Computed values

| Formula | System | Theory | Energy of the first inflection in the oxygen K-edge XANES calculated with HSE06 [eV] | HSE06 position of the first O K-edge XANES peak [eV] | Cross section σ at the first oxygen K-edge NEXAFS peak with the HSE06 hybrid functional [Mb] | Position of the oxygen K-edge absorption maximum calculated with HSE06 [eV] |
|---|---|---|---|---|---|---|
| delafossite CuCoO2 | element: O, hole: whole | HSE06, with a whole hole | 531.0 | 531.5 | 1.509 | 531.5 |